DFT results

| crystal | symmetry | method | result |
|---|---|---|---|
| GeBi2Te4 | I-4m2 | DFT (PBEsol) | unit-cell volume (14 atoms) 453.4 Å³; volume per atom 32.38 Å³ |
| SnPb4SSe4 | I4/m, #87 | DFT (PBEsol) | unit-cell volume (20 atoms) 550.1 Å³; volume per atom 27.50 Å³ |
| Fe3MnP4 | Pmm2, #25 | DFT (LDA) | unit-cell volume (Z = 1) 85.45 Å³ |
| zincblende MgSe | - | PBEsol+D3(BJ) | unit-cell volume (8 atoms) 207.5 Å³ |
| w-BAs | - | PET-OMat-S (machine-learned potential) | unit-cell volume (4 atoms) 56.01 Å³; volume per atom 14.00 Å³ |
| ordered Sc0.5Ga0.5N | P4/nmm, #129 | MACE-MPA-0+D3(BJ) (machine-learned potential) | unit-cell volume (8 atoms) 84.05 Å³ |
| LiSiBS4 | I-4, #82 | r²SCAN+rVV10 | unit-cell volume 253.0 Å³; number of atoms in the cell 14; volume per atom 18.07 Å³ |
| BiCdNa | F-43m, #216 | DFT (PBEsol) | unit-cell volume (12 atoms) 351.2 Å³; volume per atom 29.27 Å³ |